r2SCAN+U predicts that monoclinic VZr2Ba3O9 (space group C2/m) (temperature: 300 K) has a lattice heat conductivity of 5.0 W m-1 K-1, a lattice contribution to thermal conductivity in the isotopically pure limit of 5.0 W m-1 K-1, a lattice thermal conductivity at a crystallite size of 100 nm of 3.9 W m-1 K-1, a phonon thermal diffusivity of 2.0 mm²/s, a heat capacity at constant volume (Cv) of 2.45 MJ/(m³ K) and an anharmonic phonon linewidth as a percentage of phonon frequency (weighted by heat capacity) of 2.6. r²SCAN gives rhombohedral Cr4LaSe8 (space group R-3m) (temperature: 600 K) (remark: metallic, and in good metals electrons carry most of the heat; the lattice part leaves out scattering by electrons, so may be too high) a phonon thermal conductivity along the a axis of 1.6 W m-1 K-1, a b-direction phonon thermal conductivity kph of 1.6 W m-1 K-1 and a lattice thermal conductivity along the c axis of 0.72 W m-1 K-1.